DFT results

- Tl2SrTa2O7 (C2/m): r2SCAN+rVV10 electron mass (along a) 0.32 m_e, electron mass (along b) 0.32 m_e
- RhRb2Cl4F2 (C2/m, #12): r2SCAN+rVV10 electron mass (at 2° from a) 4.0 m_e, electron mass (along b) 7.1 m_e, electron mass (at 2° from the normal to the ab plane) 50 m_e
- Mg3PN (Pnma, #62): DFT (r2SCAN) electron mass (along a) 0.27 m_e, electron mass (along c) 0.30 m_e, electron mass (along b) 0.64 m_e
- RbRhSe2O8 (R-3, #148): DFT (r2SCAN) electron mass (in the ab plane) 3.4 m_e, electron mass (along c) 16 m_e
- Ba2(CN2)F2 (P-3m1): DFT (r2SCAN) electron mass (in the ab plane) 0.59 m_e, electron mass (along c) 0.74 m_e
- La2CuSbS5 (Ima2): DFT (r2SCAN) electron mass (along a) 0.49 m_e, electron mass (along b) 1.1 m_e, electron mass (along c) 3.8 m_e
- PaPrBa2S6 (P2_1/c, #14): r2SCAN+rVV10 electron mass (at 7° from a) 45 m_e
- VKP2O7 (P2_1/c, #14): r2SCAN+U electron mass (along c) 4.8 m_e, electron mass (along b) 12 m_e
- CoSr3O5 (I4/mcm, #140): r2SCAN+U electron mass (in the ab plane) 41 m_e
- CsMgZnCl5 (C2/c): r2SCAN+rVV10 electron mass (at 20° from a) 0.49 m_e, electron mass (across that direction) 0.42 m_e
- SnAuYS3 (Pnma, #62): DFT (r2SCAN) electron mass (along a) 0.30 m_e, electron mass (along b) 0.39 m_e, electron mass (along c) 2.8 m_e
- MnKHP3O10 (P-1, #2): r2SCAN+U electron mass (along [1−11]) 1.4 m_e, electron mass (at 20° from [1−1−1]) 22 m_e
- InScCu2O4 (P-3m1, #164): DFT (r2SCAN) electron mass (in the ab plane) 0.46 m_e, electron mass (along c) 0.91 m_e
- Cu2SiSe3 (Cmc2_1, #36): DFT (r2SCAN) electron mass (along c) 0.11 m_e, electron mass (along a) 0.20 m_e, electron mass (along b) 0.23 m_e
- Ba3As4O (P21/c): r2SCAN+rVV10 electron mass (along b) 0.58 m_e, electron mass (at 3° from a) 0.71 m_e, electron mass (at 3° from the normal to the ab plane) 3.3 m_e
- Sc4MgCaS8 (R3m, #160): DFT (r2SCAN) electron mass (in the ab plane) 0.83 m_e, electron mass (along c) 1.0 m_e
- ZrO(SeO4) (C2/c): DFT (r2SCAN) electron mass (at 6° from the normal to the bc plane) 0.47 m_e, electron mass (along b) 1.1 m_e, electron mass (at 6° from c) 2.6 m_e
- VBaF5 (C2/c, #15): r2SCAN+U electron mass (along a) 26 m_e, electron mass (along b) 32 m_e
- Ru2Bi4O11 (P-1, #2): DFT (r2SCAN) electron mass (at 11° from [1−10]) 0.39 m_e, electron mass (at 19° from [110]) 0.44 m_e
- CoCuO3 (R-3, #148): r2SCAN+U electron mass (in the ab plane) 5.4 m_e, electron mass (along c) 8.3 m_e
- Mg(ClO3)2·6H2O (P2_1/c, #14): r2SCAN+rVV10 electron mass (at 6° from c) 2.9 m_e, electron mass (along b) 3.7 m_e, electron mass (at 6° from the normal to the bc plane) 12 m_e
- Ba5P4 (Pnma): r2SCAN+rVV10 electron mass (along a) 1.7 m_e, electron mass (along c) 2.9 m_e, electron mass (along b) 10 m_e
- Li2Ti2CoRhSi2 (P-4m2): DFT (r2SCAN) electron mass (in the ab plane) 3.2 m_e, electron mass (along c) 2.0 m_e
- PuLi2Na3O6 (C2/m, #12): DFT (r2SCAN) electron mass (along b) 6.3 m_e, electron mass (at 3° from a) 8.2 m_e, electron mass (at 3° from the normal to the ab plane) 24 m_e
- CuBa2LiP2 (P-6m2, #187): DFT (r2SCAN) electron mass (in the ab plane) 0.48 m_e, electron mass (along c) 1.1 m_e
- C13H9Cl2N5OS2 (P-1, #2): r2SCAN+rVV10 electron mass (at 7° from the normal to the bc plane) 10 m_e, electron mass (at 5° from [011]) 17 m_e
- SrSnS2O8 (P-3, #147): DFT (r2SCAN) electron mass (in the ab plane) 1.2 m_e, electron mass (along c) 25 m_e
- C18H6Br2N2O2 (P2_1/c, #14): r2SCAN+rVV10 electron mass (along a) 1.8 m_e, electron mass (normal to the ab plane) 12 m_e, electron mass (along b) 20 m_e
- Cu2Ba3Cs2Sb2S10 (C2/m, #12): r2SCAN+rVV10 electron mass (along b) 0.91 m_e, electron mass (at 18° from [101]) 1.9 m_e, electron mass (at 15° from [10−1]) 5.8 m_e
- AlCuBr4 (P-42c, #112): r2SCAN+rVV10 electron mass (in the ab plane) 0.34 m_e, electron mass (along c) 0.32 m_e
- Zn3GeTe2F6 (C2): DFT (r2SCAN) electron mass (at 4° from the normal to the ab plane) 0.15 m_e, electron mass (along b) 0.27 m_e, electron mass (at 4° from a) 0.33 m_e
- C20H20MnN2O8 (P-1, #2): r2SCAN+rVV10 electron mass (at 15° from a) 1.7 m_e, electron mass (along [111]) 3.1 m_e